Computed values

At the PET-OMAD-S+D3(BJ) (machine-learned potential) level, cubic cadmium telluride shows a unit-cell volume (Z = 4) of 263.7 Å³.
At the PBEsol level, Bi2Mg2Ca [P-3m1] shows a cell volume V (5 atoms) of 147.3 Å³.